Co1 Mn1 S2 (space group P4̄m2)
functional: r2SCAN
total magnetic moment: 2.0 μB per formula unit

Y₃Sc₂Al₃O₁₂ garnet
functional: r2SCAN
total magnetic moment: 0.00 μB/formula unit

Li3AgTe4F20 (space group I-4)
functional: r²SCAN+D4
magnetic moment: 0.00 μB/formula unit

Al1 Co1 Mn1 Ni1 (space group P4mm)
functional: RPBE
remark: another spin order may be lower
total spin moment: 4.59 μB per formula unit

CePd2Ga2 (space group P4/nmm)
functional: r2SCAN
remark: other calculations of this phase find no net moment
total magnetic moment per formula unit: 0.91 μB

antimony telluroiodide (SbTeI) (space group P3m1)
functional: r²SCAN+rVV10
magnetic moment per formula unit: 0.00 μB

B1 C8 Ce1 (space group C2/m)
functional: PBE
total spin moment: 0.00 μB per formula unit

As12 Cr2 Fe1 (space group P2₁/c)
functional: PBE
remark: another spin order may be lower
magnetic moment: 4.12 μB/formula unit

F6 Ir1 Na1 Rb1 (space group P312)
functional: r2SCAN
remark: another spin order may be lower
total spin moment: 1.00 μB/formula unit

Ba1 Fe1 H8 (space group P4/nmm)
functional: r2SCAN
net moment per formula unit: 0.00 μB

triclinic copper metavanadate
functional: r²SCAN+U+rVV10
total spin moment per formula unit: 0.00 μB

Co3 Hf1 (space group R3̄m)
functional: LDA
total spin moment per formula unit: 2.60 μB

F5 Mo1 Tl2 (space group Pnma)
functional: r²SCAN+U
total magnetic moment per formula unit: 0.00 μB

Cs1 Gd1 S4 Si1 (space group P2₁2₁2₁)
functional: r2SCAN
remark: the magnetic order is undecided
magnetic moment: 0.00 μB per formula unit

Cs3 H2 (space group R32)
functional: r2SCAN
total spin moment per formula unit: 0.00 μB

ReFe4 (space group I4/mmm)
functional: LDA
net moment: 8.67 μB/formula unit

B1 Hg2 O3 (space group P1̄)
functional: r²SCAN+D4
total magnetic moment: 0.00 μB per formula unit

rock-salt VO (space group Fm-3m)
functional: LDA
magnetic moment per formula unit: 0.00 μB

Cr1 Fe3 Li4 O8 (space group C222)
functional: r²SCAN+U
remark: the magnetic order is undecided
net moment per formula unit: 2.00 μB

Cu12 N1 O16 P3 (space group P3m1)
functional: r²SCANh
total magnetic moment: 0.00 μB/formula unit

Ba2 O18 Re1 Sr4 Tc5 (space group I4/mmm)
functional: HSE06
net magnetic moment: 0.00 μB/formula unit

Ga2 Li1 (space group Cmmm)
functional: r2SCAN
total spin moment: 0.00 μB per formula unit

Fe4Al3 (space group I4/mmm)
functional: BLYP
remark: other calculations of this phase find no net moment
magnetic moment: 8.13 μB/formula unit

As2 Na2 O1 Ti2 (space group I4/mmm)
functional: r²SCAN+D3
remark: in its own antiferromagnetic order
net moment: 0.00 μB/formula unit